{"compound": "CuPtF6", "space_group": "Cc", "method": "r²SCAN", "molar heat capacity at constant volume at 50 K [J/(mol K)]": 31.2, "molar heat capacity at constant volume at 100 K [J/(mol K)]": 78.4, "molar heat capacity at constant volume at 200 K [J/(mol K)]": 136.0, "molar heat capacity at constant volume at 298 K [J/(mol K)]": 163.2, "molar heat capacity at constant volume at 600 K [J/(mol K)]": 188.8, "molar heat capacity at constant volume at 1000 K [J/(mol K)]": 195.2}
{"compound": "GaO", "space_group": "Imm2", "method": "r²SCAN", "molar heat capacity at constant volume at 50 K [J/(mol K)]": 6.6, "molar heat capacity at constant volume at 100 K [J/(mol K)]": 17.6, "molar heat capacity at constant volume at 200 K [J/(mol K)]": 31.4, "molar heat capacity at constant volume at 298 K [J/(mol K)]": 38.8, "molar heat capacity at constant volume at 600 K [J/(mol K)]": 46.4, "molar heat capacity at constant volume at 1000 K [J/(mol K)]": 48.6}
{"compound": "Ge1 Hf1", "space_group": "Fm-3m", "method": "r²SCAN", "molar heat capacity at constant volume at 50 K [J/(mol K)]": 15.4, "molar heat capacity at constant volume at 100 K [J/(mol K)]": 32.8, "molar heat capacity at constant volume at 200 K [J/(mol K)]": 44.2, "molar heat capacity at constant volume at 298 K [J/(mol K)]": 47.2, "molar heat capacity at constant volume at 600 K [J/(mol K)]": 49.2, "molar heat capacity at constant volume at 1000 K [J/(mol K)]": 49.6}
{"compound": "HoCuIn", "space_group": "P-62m", "method": "r²SCAN", "molar heat capacity at constant volume at 50 K [J/(mol K)]": 33.9, "molar heat capacity at constant volume at 100 K [J/(mol K)]": 59.1, "molar heat capacity at constant volume at 200 K [J/(mol K)]": 70.2, "molar heat capacity at constant volume at 298 K [J/(mol K)]": 72.6, "molar heat capacity at constant volume at 600 K [J/(mol K)]": 74.4, "molar heat capacity at constant volume at 1000 K [J/(mol K)]": 74.7}
{"compound": "monazite-type CaSeO4", "space_group": "P21/c", "method": "r²SCAN", "molar heat capacity at constant volume at 50 K [J/(mol K)]": 21.6, "molar heat capacity at constant volume at 100 K [J/(mol K)]": 54.0, "molar heat capacity at constant volume at 200 K [J/(mol K)]": 90.6, "molar heat capacity at constant volume at 298 K [J/(mol K)]": 110.4, "molar heat capacity at constant volume at 600 K [J/(mol K)]": 135.6, "molar heat capacity at constant volume at 1000 K [J/(mol K)]": 144.0}
{"compound": "Ac3 Cs1 F10", "space_group": "Fm-3m", "method": "r²SCAN", "molar heat capacity at constant volume at 50 K [J/(mol K)]": 106, "molar heat capacity at constant volume at 100 K [J/(mol K)]": 206, "molar heat capacity at constant volume at 200 K [J/(mol K)]": 293, "molar heat capacity at constant volume at 298 K [J/(mol K)]": 321, "molar heat capacity at constant volume at 600 K [J/(mol K)]": 342, "molar heat capacity at constant volume at 1000 K [J/(mol K)]": 346}
{"compound": "Ba2 Na2 O2 S4 U1", "space_group": "P-1", "method": "r²SCAN", "molar heat capacity at constant volume at 50 K [J/(mol K)]": 82, "molar heat capacity at constant volume at 100 K [J/(mol K)]": 164, "molar heat capacity at constant volume at 200 K [J/(mol K)]": 228, "molar heat capacity at constant volume at 298 K [J/(mol K)]": 249, "molar heat capacity at constant volume at 600 K [J/(mol K)]": 267, "molar heat capacity at constant volume at 1000 K [J/(mol K)]": 272}
{"compound": "SrCa3IrO6", "space_group": "C2", "method": "r²SCAN", "molar heat capacity at constant volume at 50 K [J/(mol K)]": 33, "molar heat capacity at constant volume at 100 K [J/(mol K)]": 101, "molar heat capacity at constant volume at 200 K [J/(mol K)]": 188, "molar heat capacity at constant volume at 298 K [J/(mol K)]": 227, "molar heat capacity at constant volume at 600 K [J/(mol K)]": 261, "molar heat capacity at constant volume at 1000 K [J/(mol K)]": 270}